| Compound | Space group | Functional | Remark | Formation energy [eV/atom] |
|---|---|---|---|---|
| Al4NP2As | Pm, no. 6 | TPSS | doubtful: it includes the strain energy of another functional's geometry | -0.63 |
| SrMgBi | I4/mmm | PET-OMat-S (machine-learned potential) | - | -0.59 |
| Hf4BN3 | Pm-3m, no. 221 | DFT (LDA) | - | -1.82 |
| LaRu2B2 | Fddd, no. 70 | DFT-PBEsol | - | -0.50 |
| YTaCo4B4 | P4/mmm, no. 123 | DFT (r2SCAN) | - | -0.47 |
| MgZrCuZn | F-43m, no. 216 | DFT (r2SCAN) | - | -0.22 |
| ordered Rb1.5Na0.5CO3 | P-3m1, no. 164 | DFT (r2SCAN) | - | -1.87 |
| ScZr7C8 | Fm-3m, no. 225 | DFT (r2SCAN) | - | -0.93 |